{"compound": "ZnInGaSe2S2", "space_group": "C2", "method": "r2SCAN meta-GGA", "max. thickness-shear k² [%]": 1.3, "highest transverse thin-film piezoelectric coefficient e31,f [C/m2]": 0.23, "highest piezoelectric harvester figure of merit [GPa]": 0.64}
{"compound": "AgInO2(11-20) [R-3m]/Ba2Bi2O5(011) [P21/c]", "method": "r²SCAN+rVV10 with HSE06 band edges", "band offset VBM(AgInO2) − VBM(Ba2Bi2O5) [eV]": 0.44, "band offset CBM(AgInO2) − CBM(Ba2Bi2O5) [eV]": -0.67}
{"compound": "monoclinic BaAs2P", "space_group": "C2, #5", "method": "HSE06 hybrid DFT", "calculated direct band gap [eV]": 1.20}
{"compound": "trigonal Cr6O", "space_group": "P-31m, #162", "method": "r2SCAN meta-GGA", "DOS near EF (about ±0.2 eV) [states/eV per atom]": 1.005}
{"compound": "monoclinic zinc thioindate (ZnIn2S4)", "space_group": "P2/m, #10", "method": "r²SCAN+rVV10", "occupied S 3p band center relative to the valence band maximum [eV]": -2.19}
{"compound": "cubic Sr2ScOsO6", "space_group": "Fm-3m, #225", "method": "r2SCAN meta-GGA", "atomic volume [Å³/atom]": 12.8}
{"compound": "PrMg(100) [Pm-3m] on top of Cu2S(101) [P43212]", "method": "r²SCAN+rVV10", "shortest film–substrate distance [angstrom]": 2.57, "interface dipole (ID) [eV]": -2.08}
{"compound": "rhombohedral Pb3Sn2S3Te2", "space_group": "R3m, #160", "method": "r2SCAN meta-GGA", "calculated band-gap energy [eV]": 0.32}
{"compound": "orthorhombic CuMgVO4", "space_group": "Cmcm, #63", "system": "holes", "method": "HSE06 with spin–orbit coupling", "thermoelectric power (TEP) at room temperature with doping of 1e+18 per cubic centimetre [uV/K]": 752, "thermoelectric power (TEP) at room temperature with doping of 1e+19 per cubic centimetre [uV/K]": 554, "thermoelectric power (TEP) at room temperature with doping of 1e+20 per cubic centimetre [uV/K]": 359, "thermoelectric power (TEP) at room temperature with doping of 1e+21 per cubic centimetre [uV/K]": 181}
{"compound": "rhombohedral Rb2Rh(IO3)6", "space_group": "R-3, #148", "method": "r2SCAN meta-GGA", "E_form [eV per atom]": -0.61}
{"compound": "rhombohedral Ge3PO4F3", "space_group": "R3, #146", "method": "optPBE-vdW", "atomic volume [Å³/atom]": 16.3}
{"compound": "rhombohedral Cu4SbP10", "space_group": "R3m, #160", "system": "antimony-121 Mössbauer spectra", "method": "r2SCAN meta-GGA", "Sb isomer shift δ (vs. InSb) [mm/s]": -2.47}
{"compound": "monoclinic Na2Ba2B10O17(OH)2", "space_group": "C2, #5", "system": "at 300 kelvin", "method": "r2SCAN meta-GGA", "phonon frequency below which 50% of the heat is carried [cm⁻¹]": 65, "phonon frequency below which 90% of the heat is carried [cm⁻¹]": 314}
{"compound": "orthorhombic MgFeIr", "space_group": "Imma, #74", "system": "up-down-up-down spin configuration", "method": "DFT (PBEsol)", "average nearest-neighbor distance [angstrom]": 2.570}
{"compound": "Ni3Cu2Ge2", "space_group": "R-3m", "method": "r2SCAN meta-GGA", "average Ni Bader charge [e]": -0.15, "average Cu Bader charge [e]": 0.11, "average Ge Bader charge [e]": 0.12}
{"compound": "monoclinic Ag2HgTcF8", "space_group": "P2/m, #10", "method": "r2SCAN meta-GGA", "conduction-band density-of-states effective mass [m_e]": 0.71, "effective density of states for electrons at room temperature [cm^-3]": 1.5e+19, "energy separation to the next conduction band of the same spin [eV]": 0.85, "hole mass [m_e]": 6.8, "density of states effective mass of holes [m_e]": 8.4, "Nv at room temperature [cm^-3]": 6.1e+20}
{"compound": "monoclinic C13H13NO4", "space_group": "C2, #5", "method": "r²SCAN+rVV10", "E_form [eV per atom]": -0.18}
{"compound": "tetragonal CrIrSbO6", "space_group": "P42nm, #102", "method": "HSE06 hybrid DFT", "max abs(m) in Cr atomic spheres [Bohr magnetons]": 2.43, "max abs(m) in Ir atomic spheres [Bohr magnetons]": 0.48}
{"compound": "rhombohedral ScHfN2", "space_group": "R-3m, #166", "method": "DFT (PBEsol)", "lowest Γ-point phonon frequency excluding acoustic modes (imaginary reported as negative) [cm⁻¹]": 186.5, "e-ph resistivity at room temperature (I ∥ ab) [uOhm cm]": 9.843, "ρc (phonon-limited, 300 K) [uOhm cm]": 9.884, "electron-phonon coupling strength λ": 0.405, "average distance an electron travels between collisions at room temperature [nm]": 10.71}
{"compound": "Fe6In2SnSb", "space_group": "P-6m2", "system": "on the lattice of Pd6In2SnSb", "method": "r2SCAN meta-GGA", "average nearest-neighbor distance [angstrom]": 2.536, "mean distance between the iron site and the 11 closest atoms [angstrom]": 2.825}
{"compound": "MgYAu2", "space_group": "P4/mmm", "method": "PET-OMat-S (machine-learned potential)", "c44 [GPa]": 28.46, "VRH Poisson's ratio": 0.353, "polycrystalline longitudinal sound velocity [km/s]": 3.201, "polycrystalline transverse sound velocity [km/s]": 1.526, "elastic-constant Debye temperature TD [K]": 185.4}
{"compound": "cubic magnesium disulfate (MgS2O7)", "space_group": "Pa-3, #205", "method": "r2SCAN meta-GGA", "theoretical density [g/cm³]": 2.37, "E_compound − E_competing phases [meV atom⁻¹]": 74, "cohesion energy [eV per atom]": 4.47}
{"compound": "rhombohedral cobalt fluoride hydroxide (Co(OH)F)", "space_group": "R3m, #160", "method": "r²SCAN+U+rVV10", "energy above the convex hull [meV atom⁻¹]": 12, "theoretical density [g/cm³]": 3.88}
{"compound": "cubic barium calcium tungsten oxide (Ba2CaWO6)", "space_group": "Fm-3m, #225", "method": "r²SCAN+U", "shear modulus [GPa]": 71, "E [GPa]": 179}
{"compound": "orthorhombic Fr5AuH4", "space_group": "Immm, #71", "method": "r²SCAN+rVV10", "electron effective mass along a [m_e]": 0.28, "effective electron mass in the b direction [m_e]": 0.50, "me* along c [m_e]": 3.3}
{"compound": "Y2Zn2In", "space_group": "P4/mbm", "system": "La substituting for Y, 1 in 12", "method": "r2SCAN meta-GGA", "DOS near EF (about ±0.4 eV) [states/eV per atom]": 0.686}
{"compound": "hexagonal LaAgSn", "space_group": "P63/mmc, #194", "method": "r2SCAN meta-GGA", "resistivity × MFP, worst axis [×10⁻¹⁶ Ω m²]": 123}
{"compound": "C16H19NO3", "space_group": "P-1", "method": "r²SCAN+rVV10", "number of electrons in occupied 2p states per N atom": 3.2, "occupied N 2p band center relative to the valence band maximum [eV]": -5.17}
{"compound": "monoclinic zirconium trisulphide (ZrS3)", "space_group": "P21/m, #11", "method": "HSE06+D3(BJ)", "lowest Γ-point phonon frequency excluding acoustic modes (imaginary reported as negative) [cm⁻¹]": 86.56}
{"compound": "monoclinic SrNbF7", "space_group": "P21/m, #11", "method": "r2SCAN meta-GGA", "second-order elastic constant C46 [GPa]": -4.6}
{"compound": "LiMgGaAlPbBi", "space_group": "P-1", "method": "r2SCAN meta-GGA", "E_form [eV per atom]": -0.20}
{"compound": "CaLaNi2In4", "space_group": "Amm2", "method": "r2SCAN meta-GGA", "electric field gradient Vzz at Ca [×10²¹ V/m²]": 2.17, "η of the EFG at Ca": 0.97, "abs(CQ) for Ca [MHz]": 2.14, "highest Ca NQR frequency [MHz]": 0.412, "electric field gradient Vzz at La [×10²¹ V/m²]": 8.09, "η of the EFG at La": 0.18}